Computed values

We ran r2SCAN+rVV10 with HSE06 band edges on Mg₃P₂ (100) on top of tetragonal BaTiO₃ (100) and found that its valence band offset Ev(Mg₃P₂) − Ev(BaTiO₃) is 2.76 eV and its conduction band offset Ec(Mg₃P₂) − Ec(BaTiO₃) is 1.71 eV.

We ran HSE06 on Ni₂PdPt₆ (space group C2/m) and found that its theoretical energy gap is 0.00 eV.

When Na (100) on ScNi₂ (111), lattice match 3 is calculated with r2SCAN+rVV10, the work of separation is 1.38 J m⁻², the shortest interfacial contact distance is 2.56 Å and the contact potential difference (CPD) is -2.11 eV.

When a F substitutional on O (FO) in Bi₂O₂₁S₆ (space group P1̄) (2i site at (0.26, 0.72, 0.44), under the growth conditions most favorable for the defect) is calculated with r2SCAN with HSE06 band edges, the E_form at the VBM (q = +1) is -2.03 eV, the E_form at the VBM (q = 0) is 0.61 eV and the E_form at the VBM (q = -1) is 3.94 eV.

When As₂CuLiSr₂ (space group P6̄m2) is calculated with a fit to the RPA's screening (on r2SCAN's bands), the screening parameter is 1.21 Å⁻¹.

We ran r2SCAN+rVV10 on BiTe₃Y₄ (space group Cmmm) and found that its average partial charge on yttrium by Bader partitioning is 1.65 e, its average partial charge on bismuth by Bader partitioning is -1.80 e and its average partial charge on tellurium by Bader partitioning is -1.60 e.

When La₄Pt₂Rh (space group C2/m) is calculated with r²SCAN, the plasma frequency is 3.11 eV, the √⟨v_F²⟩ is 3.78 ×10⁵ m/s, the ρ0λ product is 20.3 ×10⁻¹⁶ Ω m², the ħω_p,min is 2.94 eV, the ωp,max is 3.33 eV and the ρ × λ (best axis) is 17.7 ×10⁻¹⁶ Ω m².

We ran r²SCAN on IMg₂Na₂O₆ (space group C2/m) and found that its total spin magnetic moment with spin-orbit coupling is 0.99 μB per formula unit.

When AuCl (space group P3₂21) is calculated with DD-r2SCANH with spin-orbit coupling, the theoretical energy gap is 4.97 eV.

When neutral S on the Sn site (SSn) in HfS₂SnTe₂ (space group Imma) (24-atom host supercell, chemical potentials taken from the elemental phases) is calculated with PET-OMAD-S (machine-learned potential), the energy of formation is 1.94 eV.

We ran r²SCAN on a (101̄2)-oriented EuGeZn surface (space group P6₃/mmc) (ZnGe termination above 2 Eu) and found that its surface energy per unit area is 0.94 J m⁻².

When Ba₃Ga₈Pt₃ (space group Immm) is calculated with r²SCAN, the imaginary part of the dielectric constant due to interband transitions at 0.5 eV is 42, the imaginary part of the dielectric constant due to interband transitions at 0.75 eV is 29, the imaginary part of the dielectric constant due to interband transitions at 1 eV is 26, the imaginary part of the dielectric constant due to interband transitions at 1.25 eV is 22, the imaginary part of the dielectric constant due to interband transitions at 1.5 eV is 20 and the imaginary part of the dielectric constant due to interband transitions at 2 eV is 25.